Simulation summary

1. hexagonal Mn5Si3 (P63/mcm): r²SCAN+DMFT at 600 K with a fixed double counting daylight transmittance of a metal's 10 nm film by DMFT 31 %, paramagnet's gap in DMFT's optics 0.0 eV, weight of the conductivity under 0.5 eV by DMFT, as a share of the bands' 106 %, absorption coefficient at 5000 nm by DMFT 24.5 per μm, reflectance at 5000 nm by DMFT 82 %, solar absorptance of a flat surface by DMFT 47.5 % [measured: band gap 0 eV (metallic, no gap)]